Simulation summary

| Compound | Space group | Functional | Result |
|---|---|---|---|
| MgPb4SSe4 | R3m | DFT (PBEsol) | CBM effective mass 0.64 mₑ |
| YRhZnGe2 | I-4m2 | DFT (r2SCAN) | magnitude of the Zn quadrupole coupling constant 3.39 MHz; highest ν_NQR(Zn) 1.02 MHz; EFG Vzz (Ge) 5.48 ×10²¹ V/m²; quadrupole asymmetry parameter for germanium 0.46; magnitude of the Ge quadrupole coupling constant 26.0 MHz; highest ν_NQR(Ge) 4.25 MHz |